[r2SCAN+rVV10 shifted to the HSE06 gap] Bi2Cs2RbTl (Ibam): refractive index n along [100] at λ = 589 nm = 3.41, refractive index for 589 nm light polarised parallel to the b-axis = 2.92, nc(589 nm) = 4.83
[r2SCAN shifted to the HSE06 gap+SOC] H6IrMgTl (P312): ordinary-ray index of refraction at a wavelength of 589 nm = 2.29, nc(589 nm) = 2.49
[r2SCAN+rVV10 shifted to the HSE06 gap] C14H8N2O8 (P-1): principal refractive index at 589 nm (52° from a) = 1.54, refractive index n for 589 nm light polarised at 21° to the c axis = 1.95, principal refractive index at 589 nm (39° from a) = 2.02
[r2SCAN+rVV10 shifted to the HSE06 gap] La2AgScSe5 (Cmc21): refractive index n along [100] at λ = 589 nm = 3.23, refractive index for 589 nm light polarised parallel to the b-axis = 3.43, nc(589 nm) = 3.28
[r2SCAN shifted to the HSE06 gap] AgCaF6In (P4_2nm): ordinary-ray index of refraction at a wavelength of 589 nm = 1.49, nc(589 nm) = 1.51
[r2SCAN shifted to the HSE06 gap+SOC] Cs2Np3O12Rb (R-3m): ordinary-ray index of refraction at a wavelength of 589 nm = 2.27, nc(589 nm) = 2.00
[r2SCAN shifted to the HSE06 gap] AgBa3O6Sb (R-3c): ordinary-ray index of refraction at a wavelength of 589 nm = 1.98, nc(589 nm) = 2.03
[r2SCAN+U+rVV10 shifted to the HSE06 gap] TlFe2PdBr8 (Cm): refractive index at 589 nm nearly parallel to a* = 2.48, refractive index n for 589 nm light polarised at 4° to the c axis = 2.69, refractive index for 589 nm light polarised parallel to the b-axis = 2.77
[r2SCAN+rVV10 shifted to the HSE06 gap] C4H5N3 (C2/c): refractive index n for 589 nm light polarised at 41° to the c axis = 1.55, principal refractive index at 589 nm (11° from a) = 1.98, refractive index for 589 nm light polarised parallel to the b-axis = 2.17
[r2SCAN+U shifted to the HSE06 gap] CaCl6RbU (P-31c): ordinary-ray index of refraction at a wavelength of 589 nm = 1.67, nc(589 nm) = 1.64
[r2SCAN+rVV10 shifted to the HSE06 gap] K2S2Zn (Ibam): refractive index n along [100] at λ = 589 nm = 1.99, refractive index for 589 nm light polarised parallel to the b-axis = 1.99, nc(589 nm) = 2.07
[r2SCAN shifted to the HSE06 gap] Eu2O8P2Sr (R-3m): ordinary-ray index of refraction at a wavelength of 589 nm = 1.82, nc(589 nm) = 1.80
[r2SCAN shifted to the HSE06 gap] NiC2N4H2 (nickel(II) bis(hydrogencyanamide)) (Pnnm): refractive index n along [100] at λ = 589 nm = 1.92, refractive index for 589 nm light polarised parallel to the b-axis = 2.14, nc(589 nm) = 1.68
[r2SCAN+rVV10 shifted to the HSE06 gap] HgLaRbSe3 (Cmcm): refractive index n along [100] at λ = 589 nm = 2.69, refractive index for 589 nm light polarised parallel to the b-axis = 2.56, nc(589 nm) = 2.73
[r2SCAN+U shifted to the HSE06 gap] FeO5Te2 (Pna2_1): refractive index n along [100] at λ = 589 nm = 2.26, refractive index for 589 nm light polarised parallel to the b-axis = 2.26, nc(589 nm) = 2.23
[r2SCAN shifted to the HSE06 gap] MgS14Sn2Y6 (P3): ordinary-ray index of refraction at a wavelength of 589 nm = 2.66, nc(589 nm) = 2.75
[r2SCAN+rVV10 shifted to the HSE06 gap] I4InNaO12 (P2_1/c): refractive index for 589 nm light polarised parallel to the b-axis = 1.99, n (λ = 589 nm, E nearly ⊥ ab) = 2.04, principal refractive index at 589 nm (6° from a) = 2.19
[r2SCAN shifted to the HSE06 gap] CaAl2O4 (calcium monoaluminate) (P2_1/m): refractive index n along [100] at λ = 589 nm = 1.72, refractive index for 589 nm light polarised parallel to the b-axis = 1.73, refractive index n for 589 nm light polarised normal to (001) = 1.75 [experiment: CaAl2O4 (P21/c): refractive index = 1.643 (at 589 nm)]
[r2SCAN shifted to the HSE06 gap] Na2O7Pu2Rb (Cmcm): refractive index n along [100] at λ = 589 nm = 2.66, refractive index for 589 nm light polarised parallel to the b-axis = 2.17, nc(589 nm) = 2.50
[r2SCAN+rVV10 shifted to the HSE06 gap] Br4CsSTa (C2): refractive index n for 589 nm light polarised at 50° to the c axis = 2.13, principal refractive index at 589 nm (30° from a) = 2.17, refractive index for 589 nm light polarised parallel to the b-axis = 2.25
[r2SCAN+rVV10 shifted to the HSE06 gap] AcCe2Cs3S6 (C2/m): refractive index n for 589 nm light polarised normal to (001) = 1.98, refractive index n along [100] at λ = 589 nm = 2.05, refractive index for 589 nm light polarised parallel to the b-axis = 2.06
[r2SCAN+rVV10 shifted to the HSE06 gap] Sc2Se3 (scandium sesquiselenide) (R-3m): ordinary-ray index of refraction at a wavelength of 589 nm = 3.11, nc(589 nm) = 2.78
[r2SCAN shifted to the HSE06 gap+SOC] RbNaI2 (R-3m): ordinary-ray index of refraction at a wavelength of 589 nm = 1.82, nc(589 nm) = 1.83
[r2SCAN+U+rVV10 shifted to the HSE06 gap] Br6GaIn2Ti (P-1): principal refractive index at 589 nm (25° from a) = 2.36, index of refraction at 589 nm along a principal axis tilted 53° from b = 2.43, index of refraction at 589 nm along a principal axis tilted 52° from b = 2.49